| Compound | Space group | Method | Remark | Result |
|---|---|---|---|---|
| Pt6In2N | Fm-3m, cubic | hybrid DFT (HSE06) | - | unit-cell volume (Z = 4) 558.0 Å³; volume per atom 15.50 Å³ |
| TaNbAu3 | Cmcm | DFT-PBEsol | - | unit-cell volume 340.1 Å³; number of formula units Z 4 |
| SnGeO4 | I-4m2, tetragonal | DFT-PBEsol | - | unit-cell volume (12 atoms) 146.1 Å³; volume per atom 12.17 Å³ |
| NaCl-type NaBr | - | DFT (r2SCAN) | - | unit-cell volume (Z = 4) 210.2 Å³ |
| MgAgCl3 | R-3, rhombohedral | PET-OMAD-S (machine-learned potential) | - | unit-cell volume (hexagonal axes, 30 atoms) 647.3 Å³ |
| ZrTaCrC | P-6m2, hexagonal | DFT (r2SCAN) | - | unit-cell volume 119.0 Å³; number of formula units Z 2; volume per atom 14.87 Å³ |
| Sc2O3 | R3m | PET-OMat-S+D3(BJ) (machine-learned potential) | - | unit-cell volume (hexagonal axes) 184.5 Å³; number of formula units Z 3; volume per atom 12.30 Å³ |
| Ti2NiPd | Pmm2 | DFT (r2SCAN) | - | unit-cell volume (Z = 1) 57.84 Å³ |
| Sr2CoReO6 | P21/c, monoclinic | r2SCAN+U | - | unit-cell volume 247.4 Å³; number of atoms in the cell 20 |
| Ti3GeO8 | P-4m2, tetragonal | PET-OMAD-S (machine-learned potential) | - | unit-cell volume 279.8 Å³; number of formula units Z 1; volume per atom 23.32 Å³ |
| MnSi2 | I4/mmm, tetragonal | DFT-PBE | - | unit-cell volume 70.94 Å³; number of atoms in the cell 6; volume per atom 11.82 Å³ |
| La2Rh3AgAs4 | P-4m2, tetragonal | DFT (r2SCAN) | - | unit-cell volume 192.8 Å³; number of formula units Z 1; volume per atom 19.28 Å³ |
| PtAuBi3 | P21/m | DFT-PBEsol | - | unit-cell volume (Z = 2) 252.6 Å³ |
| half-Heusler LiCdP | F-43m | PET-OMAD-S+D3(BJ) (machine-learned potential) | - | unit-cell volume 210.8 Å³; number of formula units Z 4; volume per atom 17.56 Å³ |
| Cu2O | R-3m, rhombohedral | DFT-PBEsol | - | unit-cell volume (hexagonal axes) 364.2 Å³; number of formula units Z 6; volume per atom 20.23 Å³ |
| ZrB2 | Cmmm, orthorhombic | PET-OMat-S (machine-learned potential) | - | unit-cell volume (6 atoms) 61.79 Å³ |
| CdMg3S4 | Pmm2 | hybrid DFT (HSE06) | - | unit-cell volume 186.5 Å³; number of formula units Z 1 |
| Hf2TiSiO8 | I-4m2, tetragonal | MACE-MPA-0+D3(BJ) (machine-learned potential) | - | unit-cell volume (24 atoms) 277.6 Å³ |
| tolbachite (CuCl2) | C2/m | r2SCAN+D3(BJ) | - | unit-cell volume 126.8 Å³; number of atoms in the cell 6 |
| PbHF | F-43m, cubic | SevenNet-l3i5 (machine-learned potential) | - | unit-cell volume (Z = 4) 203.2 Å³ |
| Au2SnTe3 | Cmc21 | SCAN+rVV10 | doubtful: the cells may differ in a second way, such as a distortion that only some of them made, so their differences needn't come from the stated change | unit-cell volume (24 atoms) 745.5 Å³ |
| MnFe2Ni9 | P4/mmm | DFT-PBE | - | unit-cell volume 134.7 Å³; number of atoms in the cell 12 |
| MgAs2 | I4122, tetragonal | r2SCAN+rVV10 | - | unit-cell volume 286.3 Å³; number of formula units Z 4; volume per atom 23.86 Å³ |
| Ir2CoPtSi2 | P3m1, trigonal | DFT (r2SCAN) | - | unit-cell volume (Z = 2) 160.0 Å³; volume per atom 13.34 Å³ |
| MgTi2C | R-3m, rhombohedral | MS0 | - | unit-cell volume (hexagonal axes, 12 atoms) 184.7 Å³; volume per atom 15.39 Å³ |
| C16H22Br6F2N2Sn | P-1, triclinic | vdW-DF2 | - | unit-cell volume 638.1 Å³; number of formula units Z 1; volume per atom 13.02 Å³ |
| BeCdO2 | I-42d, tetragonal | DFT (r2SCAN) | - | unit-cell volume (Z = 4) 165.7 Å³ |
| Zr3WCoRuSi3 | Pm, monoclinic | DFT-PBEsol | - | unit-cell volume (Z = 1) 140.6 Å³ |
| LaCoGa | C2/m, monoclinic | DFT (r2SCAN) | - | unit-cell volume 239.9 Å³; number of atoms in the cell 12 |
| Nb2Ru5Al | Pmmm, orthorhombic | DFT (r2SCAN) | - | unit-cell volume (Z = 1) 117.5 Å³; volume per atom 14.69 Å³ |
| W2AlN | P63/mmc, hexagonal | DFT-PBE | - | unit-cell volume (Z = 2) 103.7 Å³ |
| SbOF2 | C2/c, monoclinic | r2SCAN+rVV10 | - | unit-cell volume (16 atoms) 259.2 Å³ |